According to HSE06 hybrid DFT, AlVO4 in C2/m has an average distance from the Al site to its 6 nearest neighbors of 1.910 Å.